{"compound": "hexagonal ErPt2Al3", "space_group": "P6/mmm, No. 191", "method": "DFT-r2SCAN", "remark": "4f moments left out", "net moment [μB per atom]": 0.00}